Ca₂Ir₄ZnGa₃ in P4̄m2 by r2SCAN → DOS within ~0.2 eV of E_F 0.319 states/eV per atom
Sr2AgGa in P4/mmm by PBEsol (remark: doubtful) → DOS within ~0.2 eV of E_F 0.675 states/eV per atom, average Fermi velocity 4.158 10⁵ m/s
Ir₅Ni in Amm2, at 4 GPa by r2SCAN → DOS within ~0.2 eV of E_F 1.288 states/eV per atom
Nb₂RuCo₃ in R3̄m, +3% biaxial strain parallel to (0001) by rVV10 → DOS within ~0.2 eV of E_F 1.629 states/eV per atom
V₄Rh in I4/m by HSE06 → DOS within ~0.2 eV of E_F 0.480 states/eV per atom
HfZrMoPt in P4mm by r2SCAN → DOS within ~0.2 eV of E_F 0.659 states/eV per atom, average Fermi velocity 4.099 10⁵ m/s, polarization-averaged intraband plasma energy 4.747 eV, ħω_p,ab 4.966 eV, c-axis Drude plasma frequency 4.277 eV, bulk resistivity × MFP, directional mean 12.25 10⁻¹⁶ Ω m²
Li₄Zn₃ in R3̄m, input structure in space group R3̄m by WC → DOS within ~0.2 eV of E_F 0.278 states/eV per atom, energy relative to the I4/mmm phase -28.46 meV/atom
Pd7Cd in Fm-3m, -2.4% uniaxial strain along [110] by HISS → DOS within ~0.2 eV of E_F 0.902 states/eV per atom, elastic strain energy 0.976 meV/atom, uniaxial normal stress (compression negative) -0.492 GPa
CaPt₆B₂ in P6/mmm by PBEsol+SOC → DOS within ~0.2 eV of E_F 0.311 states/eV per atom
LaPdSn in P6₃/mmc by r2SCAN → DOS within ~0.2 eV of E_F 0.787 states/eV per atom, Hill-averaged shear modulus G_H 26.81 GPa, E_Hill 71.53 GPa, Poisson's ratio (Hill) 0.334, isotropic aggregate V_P 3.666 km/s, transverse wave speed c_T in a polycrystalline solid 1.831 km/s
YB₂C₂ in P4/mbm, in the LaB₂C₂ lattice by SCAN → DOS within ~0.2 eV of E_F 0.196 states/eV per atom
C15 ScCo₂, in the UCo₂ lattice by PBEsol → DOS within ~0.2 eV of E_F 1.257 states/eV per atom, near-E_F spin polarization -34.21 %, largest local magnetic moment (spin contribution) 0.971 Bohr magnetons
Ti₃AuAl₂ in Cmmm, (0 1 0) slab, 17.6 Å thick by r2SCAN+SOC → DOS within ~0.2 eV of E_F 1.061 states/eV per atom
UCoGe in Pnma, (0 1 0) slab, 4.3 Å thick by rVV10 → DOS within ~0.2 eV of E_F 1.278 states/eV per atom, near-E_F spin polarization 33.34 %, largest local magnetic moment (spin contribution) 0.513 Bohr magnetons
MgIrRuCoC in Pmmm by r2SCAN+rVV10 → DOS within ~0.2 eV of E_F 0.532 states/eV per atom
TiNbTaC₃ in Imm2 by HSE06 → DOS within ~0.2 eV of E_F 0.249 states/eV per atom
RhPt2Sn2 in P-3m1 by HSE06 → DOS within ~0.2 eV of E_F 0.463 states/eV per atom
Mo3Ir in Pm-3n, at 2.5 GPa by WC → DOS within ~0.2 eV of E_F 1.118 states/eV per atom
Cu3Ge in I4/mmm by HISS → DOS within ~0.2 eV of E_F 0.177 states/eV per atom, average Fermi velocity 11.53 10⁵ m/s
AuNiBi2 in P-3m1, (10-10) surface, 3.8 Å film by HSE06 → DOS within ~0.2 eV of E_F 0.163 states/eV per atom
Hf₃Sn in Pm3̄n, in the Ta₃Sn lattice by r2SCAN → DOS within ~0.2 eV of E_F 0.973 states/eV per atom
A15 iron, -1.2% biaxial strain parallel to (001) by optB86b-vdW → DOS within ~0.2 eV of E_F 1.233 states/eV per atom, near-E_F spin polarization 4.38 %, largest local magnetic moment (spin contribution) 2.252 Bohr magnetons; vs experiment: unstrained Fe (γ (fcc)): ordered moment 0.7 μB (for Fe, precipitates in fcc copper, 1.5-4.6 K, neutron diffraction)
CoCu₃ in I4/mmm by r2SCAN → DOS within ~0.2 eV of E_F 0.381 states/eV per atom, average Fermi velocity 6.428 10⁵ m/s, near-E_F spin polarization -26.13 %, largest local magnetic moment (spin contribution) 1.865 Bohr magnetons, orbital moment m_orb of the most strongly magnetic element 0.069 Bohr magnetons
Sc2CoAl3 in P63/mmc, (10-10) surface, 4.5 Å film by PBEsol → DOS within ~0.2 eV of E_F 1.139 states/eV per atom